Calculated properties

We ran DFT (r2SCAN) on TaNi3 on InAs(001) and found that its interface energy is 0.87 J/m².
We ran a dielectric-dependent hybrid with spin–orbit coupling on the β-Al0.75In0.5Ga0.75O3/β-In0.25Al0.75GaO3 heterojunction, coherently strained to (001)-oriented β-Ga2O3 (remark: this method failed a lab check: barrier for holes) and found that its VBM of β-Al0.75In0.5Ga0.75O3 relative to β-In0.25Al0.75GaO3 is 0.154 eV.
When Ta2Al4C5 (R-3m, no. 166) is calculated with PBEsol+DMFT at 600 K with a fixed double counting, the spectral weight on magnetic ions normalised to the total at the poorer edge of the DMFT energy gap, assigned 0 if there is no gap or a broad band sets it is 0.00 %.
We ran DFT (PBEsol) on hexagonal MgB2 and found that its ρ(300 K) is 5.7 uOhm cm. As measured, it has a resistivity of 8 μΩ cm (AlB2 type, 273 K).
We ran r2SCAN with HSE06 band edges on Y(Ba) in Ba2LaTaO6 (P21/c, no. 14) (remark: further charges may be stable) and found that its emission FWHM at 300 K for hole capture in charge state 0 is 0.65 eV.
When Pr3TaO7 (Cmcm, no. 63) is calculated with DFT (r2SCAN), the Ta-site V_zz is 13.7 ×10²¹ V/m², the tantalum electric field gradient (EFG) asymmetry parameter is 0.59, the Ta NQCC (absolute value) is 1051 MHz and the highest ν_NQR(Ta) is 217 MHz.
When ZrSi on N-terminated diamond(001) is calculated with DFT (r2SCAN), the interface energy is 2.14 J/m².
We ran DFT (r2SCAN) on Ca2La7 (P-31m, no. 162) and found that its magnetic moment is 0.00 μB/atom.